Simulation summary

Compound  Space group  Theory  CO adsorption energy (HSE06+D4) [eV]
CrSnSbO6(110) surface  P4_2nm  the study of adsorption in HSE06+D4 (starting from r2SCAN's structures)  -0.85